melilite-type ZnBa2Ge2O7; r²SCAN; maximum squared thickness-shear coupling factor: 0.7 %; maximum clamped-film piezoelectric constant e_31,f: 0.16 C/m2; (e_31,f²/ε)_max: 0.3 GPa
Fe2VNbSb2 (Pm, no. 6); r²SCAN; mean Bader charge on niobium atoms: 1.09 e; mean Bader charge on vanadium atoms: 1.01 e; mean Bader charge on iron atoms: -0.65 e; mean Bader charge on antimony atoms: -0.40 e
ZnPtSr2 (Amm2, no. 38); r²SCAN (remark: metallic, and in good metals electrons carry most of the heat); Wiedemann–Franz electronic thermal conductivity at room temperature: 35 W m⁻¹ K⁻¹; K/G: 1.96; longitudinal sound velocity v_L: 3.17 km/s; v_t: 1.75 km/s; average elastic wave velocity v_m: 1.94 km/s; Debye temperature θ_D: 189 K; minimum lattice thermal conductivity κ_min: 0.40 W m⁻¹ K⁻¹
zircon-type DyAsO4, at 600 K; r²SCAN; single-grain lattice thermal conductivity κ_l (a axis, 100 nm grain): 3.8 W m⁻¹ K⁻¹; grain-interior phonon thermal conductivity parallel to b at 100 nm grain size: 3.8 W m⁻¹ K⁻¹; lattice thermal conductivity along the c axis within a single 100 nm grain: 4.7 W m⁻¹ K⁻¹
LaGe2TaO8 (I-4); HSE06; computed electronic band gap: 4.78 eV
CaMnFe4O8 (F-43m); r2SCAN+U; energy gain of the lowest magnetic state found (collinear or noncollinear) over the trial's own order: 0.0 meV per magnetic atom; non-collinear energy gain ΔE at fixed cell and atomic positions: 0.0 meV per magnetic atom; stabilisation energy of non-collinear magnetic order with respect to the lowest-energy collinear order: 0.0 meV per magnetic atom; noncoplanar stabilization energy relative to the most stable coplanar or collinear spin configuration: 0.0 meV per magnetic atom; E_FM − E_min (minimum over collinear and non-collinear orders): 80 meV per magnetic atom; magnetisation μ₀M with spins free to rotate: 1.07 T
In2Zr3Te6 (C2/m), element: In; r2SCAN, harmonic; lowest Γ-point optical phonon frequency (r2SCAN, negative if imaginary): 45 cm^-1; highest optical phonon frequency at the Gamma point calculated with r2SCAN without LO/TO splitting: 222 cm^-1; ω_min at cell-doubling q-points (r2SCAN, negative if imaginary): 28 cm^-1; largest-magnitude imaginary frequency in the r2SCAN phonon spectrum (shown as negative, 0 if none): 0 cm^-1; maximum phonon frequency (r2SCAN): 226 cm^-1; mean phonon wavenumber at the r²SCAN level: 99 cm^-1
CuRhSi(013) slab (Pnma, no. 62); r²SCAN; work function φ: 4.99 eV
BaInGa3 (I-4m2), +1% biaxial strain in the (001) plane; PET-MAD-S 1.6 (machine-learned potential); lowest zone-center optical phonon frequency (negative if imaginary): 61.80 cm^-1
InPd6Y (P4/mmm, no. 123); r²SCAN; bulk elastic modulus: 147 GPa
1L-PdS2/1L-PtTeS; r2SCAN+rVV10 with HSE06 band edges (remark: this method failed a lab check: barrier for holes); valence band step from PdS2 to PtTeS: -0.073 eV
V3Te4Se2 (C2/m, no. 12); r2SCAN+rVV10; V_zz at the Se nucleus: 7.57 ×10²¹ V/m²; Se quadrupolar asymmetry parameter η_Q: 0.49